DFT results

compound, symmetry, case, theory, remark, surface semilocal electron affinity [eV], surface semilocal ionisation energy [eV]
BaSrInNbO₆ (100), F4̄3m, -, r2SCAN+rVV10, -, 1.18, 5.30
Na2(BH4)Cl, I41/a, (100) surface, r2SCAN+rVV10, -, 0.30, 7.05
barium zirconium borate (BaZr(BO₃)₂), R3̄c, (0001) facet, r²SCAN, about 2.8 eV more on a face of like energy, -0.46, 4.40